Computed values

| Formula | Symmetry | Method | m_e* [m0] |
|---|---|---|---|
| HgZn2SeTe2 | Imm2 | DFT (r2SCAN) | 0.07 |